Simulation summary

CsSbTe2 (R3m, No. 160), +1.2% shear deformation between [0001] and [11-20]
functional: LDA
mean electron mass: 0.14 electron masses

ThFe2Al10 (Cmcm), (110) surface, ending in 2 Al over Al and, on the other side, ending in 3 Al over 2 Al
functional: r2SCAN
mean surface energy: 1.53 J/m²
mean tensile surface stress averaged over directions: 1.7 N/m

Cs3Pb2I3Br4 (Immm, No. 71)
functional: r2SCAN+rVV10
nearest neighbours (Pb–Br): 2.91 Å
nearest neighbours (Pb–I): 3.14 Å
nearest neighbours (Cs–Br): 3.51 Å
nearest neighbours (Cs–I): 3.94 Å

ScCuIn2 (I4/mmm, No. 139)
functional: r2SCAN
volume: 19.4 Å³ per atom

K6MgO4 (P6_3mc, No. 186)
functional: r2SCAN
strongest Raman line: 149 cm-1
strongest Raman line percent of area: 34
strongest Raman line efficiency: 54 ×10⁻⁹ per cm per sr
total Raman efficiency: 160 ×10⁻⁹ per cm per sr
mean electronic permittivity: 2.93

211 MAX phase V2AlC, C-site Br, site fraction 1/8
functional: HSE06
remark: doubtful: it includes the strain energy of another functional's geometry
substitution energy: 6.24 eV

Sc4ZrRu5 (P4/mmm, No. 123)
functional: r2SCAN
electrons per atom (filled shells, Sc 3d): 1.8
band centre from the Fermi level (filled shells, Sc 3d): -1.79 eV
electrons per atom (filled shells, Zr 4d): 2.9
band centre from the Fermi level (filled shells, Zr 4d): -2.45 eV
electrons per atom (filled shells, Ru 4d): 7.5
band centre from the Fermi level (filled shells, Ru 4d): -1.76 eV

La5SnBi4 (I4/m, No. 87)
functional: r2SCAN+rVV10
elastic constant (C11): 108 GPa
elastic constant (C12): 30.8 GPa
elastic constant (C13): 17.3 GPa
elastic constant (C33): 125 GPa
elastic constant (C44): 13.2 GPa
elastic constant (C66): 27.7 GPa

tavorite-type Fe(SO4)(OH) (C2/c)
functional: r2SCAN+U
mean electron mass: 19.00 electron masses

Cs2Rb2KCuP2 (R-3m, No. 166)
functional: HSE06
calculated smallest direct gap: 1.630 eV
hole mass (harmonic mean over directions): 1.506 m_e

CaBr2·6H2O (P321), La on Ca's site, in the growth that favours it most
functional: r2SCAN+rVV10 with HSE06 band edges
remark: further charges may be stable
formation energy with Fermi level at valence band top (charge +1): -1.38 eV

PuFeSi2 (P2_1/m, No. 11)
functional: r2SCAN
volume: 16.3 Å³ per atom

LaNb3O9 (C2/m, No. 12)
functional: r2SCAN
remark: no self-trapped carrier was found
electron self-trapping energy: 0.00 eV

GaRuSbO6 (P4_2nm, No. 102), (110) facet, terminated by O (out of 3 O), with 2 O (out of 3 O) and Ga2Ru2Sb2O6 beneath, from the bulk band edges
functional: r2SCAN
surface electron affinity: 5.66 eV

FeTe (Cmme)
functional: HSE06
calculated least direct gap: 1.12 eV
calculated band gap with spin-orbit coupling: 1.11 eV

rock-salt CdSe
functional: r2SCAN
highest mode slope: 6.9 cm-1/GPa
highest mode Gruneisen parameter: 5.30
least Gruneisen parameter of modes from 50 cm-1: 5.3
bulk modulus: 70 GPa
measured: bulk modulus = 74 GPa (6-coordinate, high-pressure phase)

ErGa (Cmcm)
functional: r2SCAN
bulk modulus: 77 GPa

CuHg2InS4 (Pmn2_1, No. 31), Cu-site Co, at the defect's most favorable μ limit
functional: r2SCAN with HSE06 band edges
remark: further charges may be stable
formation energy with Fermi level at valence band top (charge +1): -0.37 eV

In2NpBr6 (P2_1/c, No. 14)
functional: r2SCAN+rVV10
effective density of valence states at 300 K: 6.6e+19 per cm³
distance to the next valence band of its spin: 0.00 eV
distance to the valence top of the other spin: 0.08 eV

CuGaTeSe (I2_12_12_1, No. 24)
functional: HSE06 + spin-orbit coupling
undoped Seebeck coefficient (600 K): -557 μV/K
undoped Seebeck coefficient (900 K): -362 μV/K

C8H8I2 (P2_1/c, No. 14)
functional: r2SCAN+rVV10
energy of formation: -0.01 eV per atom

HfSnS2 (R-3m)
functional: rev-vdW-DF2
lowest optical phonon at the zone centre (negative if imaginary): 27.33 cm⁻¹

ScPd2Al3 (P6/mmm)
functional: r2SCAN
reflectance (450 nm): 43 %
reflectance (550 nm): 39 %
reflectance (633 nm): 44 %
reflectance (650 nm): 46 %

AlInWO6 (P312, No. 149), (10-10) biaxial strain, ε = -2%
functional: PBEsol
volume: 10.3 Å³ per atom

TaNb2C3 (C2/m, No. 12)
functional: r2SCAN
absorption of a small sphere in water (400 to 700 nm): 23 μm²/μm³
absorption of a small sphere in water (700 to 1350 nm): 5.2 μm²/μm³

MnNi6Zn (P-6m2, No. 187), -3.6% [1-100] uniaxial strain, lateral dimensions fixed
functional: PBEsol+DMFT
calculated band gap: 0.00 eV

sillenite-type Bi12SiO20
functional: r2SCAN
remark: signs depend on the cell's orientation
Pockels coefficient (r41): -2.21 pm/V

MoGe2 (Pnma, No. 62)
functional: PBEsol
energy of formation: -0.25 eV per atom

glassy Sn22.6Hf6.2In5.5O65.8
functional: r2SCAN
remark: a learned potential made the glass
static dielectric constant: 15.457

CaPdSeO6 (P312), at 600 K
functional: r2SCAN
frequency below which heat is carried in 100 nm grains (50%): 107 cm-1
frequency below which heat is carried in 100 nm grains (90%): 251 cm-1

HoFe6Ga6 (Immm, No. 71)
functional: r2SCAN
electrons per atom (filled shells, Ga 4p): 2.3
band centre from the Fermi level (filled shells, Ga 4p): -3.52 eV

VOF3 (P2_1/c, No. 14)
functional: r2SCAN+rVV10
mean Bader basin volume (V): 6.5 Å³
mean Bader basin volume (O): 15.8 Å³
mean Bader basin volume (F): 13.7 Å³